First-principles data

Cs2NaLaBr5Cl in I4mm by SevenNet-l3i5+D3(BJ) (machine-learned potential) → unit cell volume (Z = 2) 749.4 Å³, volume per atom 37.47 Å³
ordered Hf0.5Zr0.5S2 in P-3m1 by MACE-MPA-0+D3(BJ) (machine-learned potential) → unit-cell volume 131.0 Å³, number of atoms in the cell 6
LaMn7O12 in Im-3 by r2SCAN meta-GGA → conventional cell volume 414.8 Å³, number of formula units Z 2
CuNiAl12 in R-3 by PET-OMat-S (machine-learned potential) → unit-cell volume (hexagonal axes) 646.0 Å³, number of formula units Z 3
CsBaNbO4 in P-3m1 by DFT (PBE) → unit-cell volume 293.6 Å³, number of atoms in the cell 14
salesite (Cu(IO3)(OH)) by r2SCAN+rVV10 → unit cell volume (Z = 4) 331.0 Å³, volume per atom 11.82 Å³
L11 NiCu in R-3m by MEAM (force field) → conventional cell volume (hexagonal axes, 6 atoms) 68.07 Å³, volume per atom 11.34 Å³
Pb5S2SeTe2 in I4mm by r2SCAN meta-GGA → conventional cell volume 626.2 Å³, number of formula units Z 2
LiLa(SO4)2 in P-3m1 by r2SCAN meta-GGA → unit cell volume (Z = 1) 154.2 Å³
TlFeF6 in R-3 by r2SCAN+U → cell volume V (hexagonal axes) 334.1 Å³, number of atoms in the cell 24
Ca7O6S in R-3 by r2SCAN meta-GGA → volume of the unit cell (hexagonal axes, Z = 3) 633.4 Å³
BaPtO3 in P6_3/mmc by r2SCAN meta-GGA → unit-cell volume 288.4 Å³, number of atoms in the cell 20, volume per atom 14.42 Å³
Ca4SiO2 in C2/m by r2SCAN meta-GGA → cell volume 2670 Å³, number of formula units Z 20, volume per atom 19.07 Å³
YCoIrGe2 in I-4m2 by PET-OMat-S (machine-learned potential) → cell volume 169.8 Å³, number of formula units Z 2, volume per atom 16.98 Å³
Mo2RhNi in Pmmm by DFT-LDA → conventional cell volume 53.17 Å³, number of atoms in the cell 4, volume per atom 13.29 Å³
Mo4S5Se3 in P3m1 by PBE+D3(BJ) → cell volume 218.0 Å³, number of formula units Z 1
Sn2Ge8S2Te7Se in Pm by DFT (PBEsol) → unit cell volume 504.8 Å³, number of formula units Z 1, volume per atom 25.24 Å³
Ti2CuAl3 in R-3m by DFT (PBEsol) → unit cell volume (hexagonal axes, 18 atoms) 267.8 Å³, volume per atom 14.88 Å³
Ca2FeMo3O12 in C2/c by r2SCAN+U → unit-cell volume 886.3 Å³, number of formula units Z 4
BeZn3S4 in I-42m by MACE-MPA-0 (machine-learned potential) → unit-cell volume 297.9 Å³, number of atoms in the cell 16
Pt2ZnHgSi4 in P-3m1 by SevenNet-l3i5 (machine-learned potential) → unit cell volume 148.7 Å³, number of atoms in the cell 8
NaCoCrSe3 in P2_1/m by r2SCAN meta-GGA → unit cell volume (Z = 2) 250.2 Å³
BaGa2PbO6 in R-3 by DFT (PBEsol) → unit cell volume (hexagonal axes) 464.3 Å³, number of formula units Z 3
Pd5Cu3 in C2/m by DFT (PBEsol) → unit cell volume 437.1 Å³, number of atoms in the cell 32, volume per atom 13.66 Å³
LaZnSi in P-6m2 by r2SCAN meta-GGA → cell volume V (3 atoms) 67.86 Å³
Lu4C3 in I-43d by r2SCAN+rVV10 → unit cell volume 431.8 Å³, number of atoms in the cell 28
LuPd2Au in I-4m2 by DFT (PBEsol) → unit cell volume 135.4 Å³, number of atoms in the cell 8
ScZrAl in P4/nmm by DFT-LDA → unit cell volume 118.1 Å³, number of formula units Z 2
SrAlSiH in P3m1 by r2SCAN meta-GGA → unit cell volume 76.57 Å³, number of atoms in the cell 4
Ag3AlB8 in P6/mmm by SG4 → unit cell volume 116.6 Å³, number of formula units Z 1
La2AlN3 in C2/c by r2SCAN meta-GGA → volume of the unit cell (48 atoms) 735.8 Å³, volume per atom 15.33 Å³
rock-salt LaAs in Fm-3m by MACE-MPA-0 (machine-learned potential) → volume of the unit cell (8 atoms) 238.7 Å³, volume per atom 29.84 Å³